DFT results

At the r²SCAN level, strontium palladium copper arsenide (SrPdCuAs2) in #129 shows a Re(ε) at 633 nm of -3.2 and an imaginary part of the dielectric constant at a wavelength of 633 nm of 5.3. According to r²SCAN, terbium iridium germanide (Tb2Ir3Ge5) in #72 has a Re(ε) at 633 nm of 5.7 and an imaginary part of the dielectric constant at a wavelength of 633 nm of 13. According to r²SCAN, Ag2Au9Sn in P4/mmm has a Re(ε) at 633 nm of -12 and an imaginary part of the dielectric constant at a wavelength of 633 nm of 8.4. At the r²SCAN level, zirconium niobium carbide (ZrNb2C3) in #71 shows a Re(ε) at 633 nm of 0.46 and an imaginary part of the dielectric constant at a wavelength of 633 nm of 7.9. According to r²SCAN, intermetallic TiPt3Ga in #15 has a Re(ε) at 633 nm of 5.0 and an imaginary part of the dielectric constant at a wavelength of 633 nm of 28. According to r²SCAN, intermetallic Ni3Ga7 in #229 has a Re(ε) at 633 nm of 3.2 and an imaginary part of the dielectric constant at a wavelength of 633 nm of 29. According to r²SCAN, strontium nickel silicide (Sr2NiSi3) in #69 has a Re(ε) at 633 nm of 2.4 and an imaginary part of the dielectric constant at a wavelength of 633 nm of 9.4. At the r²SCAN level, ytterbium zinc arsenide (YbZn2As2) in #164 shows a Re(ε) at 633 nm of 12 and an imaginary part of the dielectric constant at a wavelength of 633 nm of 4.4. At the r²SCAN level, ScZr2NiIr2Al3 in Amm2 shows a Re(ε) at 633 nm of 4.2 and an imaginary part of the dielectric constant at a wavelength of 633 nm of 22. According to r²SCAN, TiNbSi2As2 in P4mm has a Re(ε) at 633 nm of 21 and an imaginary part of the dielectric constant at a wavelength of 633 nm of 18. According to r²SCAN, Sc6Ge2SiSe3 in #12 has a Re(ε) at 633 nm of 3.5 and an imaginary part of the dielectric constant at a wavelength of 633 nm of 14. At the r²SCAN level, Ti3Rh3Ge2Si in #189 shows a Re(ε) at 633 nm of 7.7 and an imaginary part of the dielectric constant at a wavelength of 633 nm of 22. At the r²SCAN level, Zr2Ag3In3 in Pmmm shows a Re(ε) at 633 nm of 4.2 and an imaginary part of the dielectric constant at a wavelength of 633 nm of 12. At the r²SCAN level, intermetallic Ta5NbPt2 in #115 shows a Re(ε) at 633 nm of 0.90 and an imaginary part of the dielectric constant at a wavelength of 633 nm of 36. At the r²SCAN level, Y2Ru3Si in P63/mmc shows a Re(ε) at 633 nm of -0.89 and an imaginary part of the dielectric constant at a wavelength of 633 nm of 26. At the r²SCAN level, manganese copper germanide (Mn3Cu4Ge2) in #189 shows a Re(ε) at 633 nm of -4.3 and an imaginary part of the dielectric constant at a wavelength of 633 nm of 17. At the r²SCAN level, Ba2GeN2 in #64 shows a Re(ε) at 633 nm of 7.2 and an imaginary part of the dielectric constant at a wavelength of 633 nm of 2.9. At the r²SCAN level, Mg3Pd2Al7 in R-3m shows a Re(ε) at 633 nm of -14 and an imaginary part of the dielectric constant at a wavelength of 633 nm of 29. According to r²SCAN, intermetallic YAg5 in #216 has a Re(ε) at 633 nm of -11 and an imaginary part of the dielectric constant at a wavelength of 633 nm of 15. According to r²SCAN, AgPdSe4 in P2/c has a Re(ε) at 633 nm of 8.5 and an imaginary part of the dielectric constant at a wavelength of 633 nm of 14. At the r²SCAN level, magnesium cobalt germanide (Mg2CoGe) in #194 shows a Re(ε) at 633 nm of 3.2 and an imaginary part of the dielectric constant at a wavelength of 633 nm of 14. At the r²SCAN level, intermetallic Zr5FePt2 in #55 shows a Re(ε) at 633 nm of 1.7 and an imaginary part of the dielectric constant at a wavelength of 633 nm of 22. According to r²SCAN, intermetallic Rh3IrGa4 in #123 has a Re(ε) at 633 nm of 5.4 and an imaginary part of the dielectric constant at a wavelength of 633 nm of 16. According to r²SCAN, intermetallic Ta4W in #87 has an imaginary part of the dielectric constant at a wavelength of 633 nm of 14.